{"compound": "intermetallic Fe5Pt3Ni2", "space_group": "P4/mmm", "method": "TPSS", "remark": "another spin order may be lower", "total magnetic moment per formula unit [μB]": 16.78}
{"compound": "calcium tin oxide Ca2Sn3O8", "space_group": "C2/m", "method": "HSE06", "net magnetic moment [μB/formula unit]": 0.00}
{"compound": "tantalum nickel iridium selenide Ta2Ni5Ir2Se", "space_group": "I4/mmm", "method": "r2SCAN+rVV10", "total spin moment [μB per formula unit]": 0.00}
{"compound": "GdCo2Ga3", "space_group": "Cmcm", "method": "PBE+U", "remark": "another spin order may be lower", "net magnetic moment [μB per formula unit]": 7.17}
{"compound": "calcium zirconium selenide", "space_group": "C2/m", "method": "r²SCAN", "net magnetic moment [μB/formula unit]": 0.00}
{"compound": "Eu3MgSi2O8", "space_group": "P-3", "method": "r²SCAN", "remark": "the magnetic order is undecided", "total spin moment [μB per formula unit]": 21.0}
{"compound": "CuB4As3S2", "space_group": "I-4m2", "method": "r²SCAN", "total magnetic moment [μB per formula unit]": 0.00}
{"compound": "SrYPt2", "space_group": "Pmmn", "method": "r²SCAN", "net magnetic moment [μB/formula unit]": 0.00}
{"compound": "cesium titanium vanadium fluoride CsTiVF6", "space_group": "Imma", "method": "r2SCAN+U", "magnetic moment [μB per formula unit]": 4.00}
{"compound": "potassium cerium uranium sulfide K2Ce2US6", "space_group": "C2/m", "method": "r2SCAN+rVV10", "magnetic moment [μB per formula unit]": 0.00}
{"compound": "intermetallic Mn2Pd5Zn", "space_group": "Cmmm", "method": "r²SCAN", "magnetic moment per formula unit [μB]": 9.08}
{"compound": "RbY21Co14Si14Cl14", "space_group": "P-3", "method": "r2SCAN+rVV10", "net moment per formula unit [μB]": 0.00}